{"formula": "La11V4O26", "sg": "P-1", "xc": "DFT-r2SCAN", "formation energy from the elements [eV/atom]": -3.46}
{"formula": "ScB₂YN₄", "sg": "#25", "xc": "MS2", "remark": "doubtful: it includes the strain energy of another functional's geometry", "formation energy from the elements [eV/atom]": -0.49}
{"formula": "Ta₂WNbC₄", "sg": "#65", "xc": "DFT-r2SCAN", "formation energy from the elements [eV/atom]": -0.50}
{"formula": "In₃Al₃PN₅", "sg": "#156", "xc": "MACE-MPA-0 (machine-learned potential)", "formation energy from the elements [eV/atom]": -0.50}
{"formula": "SnPtS₃Se", "sg": "#6", "xc": "DFT-r2SCAN", "remark": "doubtful: it includes the strain energy of another functional's geometry", "formation energy from the elements [eV/atom]": -0.50}
{"formula": "CuPd₂Br₆", "sg": "#15", "xc": "r2SCAN+U+rVV10", "formation energy from the elements [eV/atom]": -0.36}
{"formula": "Pb₅CdSn₂S₈", "sg": "#8", "xc": "DFT (LDA)", "remark": "doubtful: it includes the strain energy of another functional's geometry", "formation energy from the elements [eV/atom]": -0.70}
{"formula": "Mn5Sn2Si", "sg": "Cmmm", "xc": "PET-OMat-S (machine-learned potential)", "formation energy from the elements [eV/atom]": 0.10}
{"formula": "Hf2Ta3VC4", "sg": "C2", "xc": "DFT-r2SCAN", "formation energy from the elements [eV/atom]": -0.79}
{"formula": "Zr4N3", "sg": "I4/mmm", "xc": "DFT-r2SCAN", "formation energy from the elements [eV/atom]": -1.65}
{"formula": "HgSb", "sg": "#61", "xc": "r2SCAN+rVV10", "formation energy from the elements [eV/atom]": 0.04}
{"formula": "C₄H₁₀N₁₆O₈", "sg": "#2", "xc": "r2SCAN+rVV10", "formation energy from the elements [eV/atom]": -0.08}
{"formula": "Pr2Fe17C3", "sg": "R-3m", "xc": "DFT-r2SCAN", "formation energy from the elements [eV/atom]": 0.01}
{"formula": "Ni3Si2", "sg": "Fdd2", "xc": "DFT-r2SCAN", "formation energy from the elements [eV/atom]": -0.43, "experiment": "Ni3Si2 (Cmc21): formation enthalpy -55.5 kcal/mol (298 K)"}
{"formula": "Cu2SnO5", "sg": "C2/c", "xc": "r2SCAN+rVV10", "formation energy from the elements [eV/atom]": -1.10}
{"formula": "Lu2CuAl3", "sg": "Cm", "xc": "MACE-MPA-0 (machine-learned potential)", "formation energy from the elements [eV/atom]": -0.45}